- AlB2-type TiB2 (P6/mmm), under biaxial strain of +2% in the (0001) plane: PET-OMat-S (machine-learned potential) lowest q = 0 optical phonon frequency ν_opt (minus sign if imaginary) 485.4 cm⁻¹
- orthorhombic Ni4YbSi (Cmmm): DFT (r2SCAN) formation energy -0.51 eV/atom
- KH4BO4 (I-4): r2SCAN+rVV10 volume 9.9 A^3/atom
- hexagonal CoBaO3, double counting: following, kelvin: 600: PBEsol+DMFT at 600 K magnetic-ion contribution to the states at the poorer edge of the DMFT gap (0 if there is no gap or a wide band sets it) 0.0 %
- orthorhombic H4BN (Amm2): r2SCAN+rVV10 formation energy -0.41 eV/atom
- zinc-blende ZnS, under biaxial strain of +1.2% in the (001) plane: Stillinger-Weber (force field) strain energy per atom 1.446 meV atom⁻¹, average in-plane normal stress (+ tensile, − compressive) 0.971 GPa
- LaIrSi3 (I4mm), +2% biaxial strain in the (001) plane, other dimensions held: DFT-PBEsol mean density of states in a window of roughly ±0.2 eV centred on EF 0.336 states/eV per atom, Drude plasma energy ħω_p averaged over directions 3.865 eV, intraband plasma energy for polarisation parallel to the basal plane 3.846 eV, c-axis Drude plasma frequency 3.905 eV, product of resistivity and electron mean free path, averaged over directions 19.39 10⁻¹⁶ Ω m², product of resistivity and electron mean free path in the ab plane 20.11 10⁻¹⁶ Ω m²
- tetragonal MnLiO2 (I4_1/amd): DFT (r2SCAN) density ρ 4.25 g/cm3, E_coh per atom 4.81 eV/atom; vs experiment: MnLiO2 (orthorhombic, Pmmn): density 4.2 g/cm³